Computed values

[r2SCAN with HSE06's shift] amorphous 62.7Al2O3·11.8Ta2O5·18.2ZrO2·7.3Sc2O3 (remark: a learned potential made the glass): calculated Tauc gap = 5.162 eV, refractive index at 633 nm = 1.858
[r2SCAN with HSE06's shift] amorphous Hf74Nb14Si12 oxide (remark: a learned potential made the glass): calculated Tauc gap = 4.69 eV, refractive index at 633 nm = 2.030
[r2SCAN with HSE06's shift] amorphous 61.1Nb2O5·15.9Ta2O5·23TiO2 (remark: a learned potential made the glass): calculated Tauc gap = 4.181 eV, refractive index at 633 nm = 2.160
[r2SCAN with HSE06's shift] amorphous Ti62Si20Zn18 oxide (remark: a learned potential made the glass): calculated Tauc gap = 4.200 eV, refractive index at 633 nm = 2.146
[r2SCAN with HSE06's shift] amorphous Hf80Al15Zr5 oxynitride with 27% N (remark: a learned potential made the glass): calculated Tauc gap = 3.587 eV, refractive index at 633 nm = 2.276
[r2SCAN with HSE06's shift] amorphous 61Bi2O3·39Nb2O5 (remark: a learned potential made the glass): calculated Tauc gap = 3.688 eV, refractive index at 633 nm = 2.183
[r2SCAN with HSE06's shift] a-As36Se31S33 (remark: a learned potential made the glass; this method failed a lab check: Tauc gap, between like materials): calculated Tauc gap = 1.801 eV
[r2SCAN with HSE06's shift] a-Hf0.38Al0.34Si0.28O1.519N0.207 (remark: a learned potential made the glass): calculated Tauc gap = 4.907 eV, refractive index at 633 nm = 1.883
[r2SCAN with HSE06's shift] a-Ga5Se81S14 (remark: a learned potential made the glass; this method failed a lab check: Tauc gap, between like materials): calculated Tauc gap = 1.472 eV
[r2SCAN with HSE06's shift] a-Al0.56B0.44O1.286N0.143 (remark: a learned potential made the glass): calculated Tauc gap = 6.208 eV, refractive index at 633 nm = 1.632
[r2SCAN with HSE06's shift] amorphous 71HfO2·16.1La2O3·12.9Ta2O5 (remark: a learned potential made the glass): calculated Tauc gap = 5.068 eV, refractive index at 633 nm = 2.093
[r2SCAN with HSE06's shift] amorphous 40.6B2O3·55.1CaO·4.3Al2O3 (remark: a learned potential made the glass): calculated Tauc gap = 6.644 eV, refractive index at 633 nm = 1.648
[r2SCAN with HSE06's shift] amorphous 63.2SiO2·21.8GeO2·8.6Nb2O5·6.3Ga2O3 (remark: a learned potential made the glass): calculated Tauc gap = 5.143 eV, refractive index at 633 nm = 1.608
[r2SCAN with HSE06's shift] SiBOxNy glass (Si:B = 59:41, O:N = 75:25) (remark: a learned potential made the glass): calculated Tauc gap = 5.894 eV, refractive index at 633 nm = 1.585
[r2SCAN with HSE06's shift] a-Ge10Sb28Te5Se57 (remark: a learned potential made the glass; this method failed a lab check: Tauc gap, between like materials): calculated Tauc gap = 1.52 eV
[r2SCAN with HSE06's shift] amorphous 73.4HfO2·17.1La2O3·9.5Al2O3 (remark: a learned potential made the glass): calculated Tauc gap = 5.595 eV, refractive index at 633 nm = 2.020
[r2SCAN with HSE06's shift] amorphous 24.2La2O3·46TiO2·29.8SiO2 (remark: a learned potential made the glass): calculated Tauc gap = 4.555 eV, refractive index at 633 nm = 2.025